Computed values

DFT-r2SCAN run on CdNiHf2O7 (space group Cmcm) finished: enthalpy of formation = -2.54 eV per atom
r2SCAN+rVV10 run on PbLaBr5 (space group P21/m, monoclinic) finished: enthalpy of formation = -1.70 eV per atom